Simulation summary

With r2SCAN+rVV10 shifted to the HSE06 gap, we obtain for monoclinic As2Au3F18 (P2_1/c) a theoretical onset above band gap of 0.00 eV, an onset of direct absorption at 10 per μm of 2.73 eV, a direct absorption at 589 nm of 0.00 per μm and an efficiency of an ideal solar cell 0.5 μm thick by direct absorption of 4.0 %.